Within DFT-LDA, Mg2ZnAl2 (P2/m) is found to have a volume of the conventional unit cell of 87.62 Å³ and a number of atoms in the cell of 5.
Within r2SCAN meta-GGA, Cs8Sb2O9 (P-1) is found to have a cell volume V (19 atoms) of 511.3 Å³.
Ti4NbC4 (I4/m) was studied in r2SCAN+SOC, where its cell volume (Z = 2) equals 206.8 Å³.
KMo2OF5 (I222) was studied in r2SCAN meta-GGA, where its unit cell volume (18 atoms) equals 278.8 Å³.
Within DFT (PBEsol), Cd3Pt2Au (P4/mmm) is found to have a unit cell volume of 102.8 Å³ and a number of atoms in the cell of 6.
Within r2SCAN meta-GGA, Ba3Zn2Pb2Ge2 (Cm) is found to have a unit-cell volume of 560.9 Å³ and a number of atoms in the cell of 18.
Within DFT (PBEsol), Cd3IrAu2 (P4/mmm) is found to have a unit-cell volume of 104.6 Å³, a number of formula units Z of 1 and a volume per atom of 17.44 Å³.
Cs2CdGe3S8 (P2_12_12_1) was studied in DFT-LDA, where its volume of the unit cell (56 atoms) equals 1449 Å³.
Within r2SCAN meta-GGA, Ba3HfSn12O16 (Pm) is found to have a cell volume V (32 atoms) of 630.4 Å³ and a volume per atom of 19.70 Å³.
RbKSb2S4 (C2) was studied in DFT (PBEsol), where its volume of the unit cell equals 486.2 Å³ and its number of formula units Z equals 2.
BaInPdCd (R3m) was studied in DFT (PBEsol), where its volume of the conventional unit cell (hexagonal axes, 12 atoms) equals 331.1 Å³.
indium monosulfide (P4_12_12) was studied in r2SCAN+rVV10, where its volume of the unit cell equals 358.6 Å³, its number of atoms in the cell equals 16 and its volume per atom equals 22.41 Å³.
FeB-type HfSi (Pnma) was studied in r2SCAN meta-GGA, where its unit cell volume (Z = 4) equals 135.4 Å³.
Within DFT (PBEsol), ScInN (R-3m) is found to have a unit cell volume (hexagonal axes) of 337.5 Å³ and a number of atoms in the cell of 18.
Na4CeHo3S8 (R-3m) was studied in r2SCAN meta-GGA, where its conventional cell volume (hexagonal axes) equals 1103 Å³ and its number of atoms in the cell equals 48.
Bi2Mn2O3Se2 (I4/mmm) was studied in r2SCAN meta-GGA, where its unit cell volume (18 atoms) equals 308.7 Å³.